Calculated properties

PBEsol gives trigonal TaVC (P3m1) a B$_0$ of 249 GPa. PBEsol gives cubic RhPdCuGa (F$\bar{4}$3m) a B$_0$ of 204 GPa. r²SCAN predicts that tetragonal EuNb$_2$Si$_2$C (P4/mmm) has a B$_0$ of 142 GPa. PBE predicts that rhombohedral TbMg$_6$ (R$\bar{3}$m) has a B$_0$ of 37 GPa.